First-principles data

formula & theory & γ$_{int}$ [J/m2] \\
\hline
AlGaSb$_{2}$(110) contacted by Ti$_{5}$Sn$_{3}$ & DFT (r2SCAN) & 0.52 \\
AlN(0001) contacted by TaV$_{2}$ & DFT (r2SCAN) & 2.28 \\